Simulation summary

At the r2SCAN level, Pd2Se (C2/c) shows a bulk modulus B_0 of 131 GPa. According to r2SCAN+rVV10 with HSE06 band edges, the V_Al defect in tetragonal BaAl2Te4 (P4/nbm) (2d site at (0.75, 0.25, 0.5)) has an E_ZPL (electron capture, initial charge 0) of 1.14 eV and a Franck-Condon shift d_FC for capture of an electron by a center of charge 0 of 1.27 eV.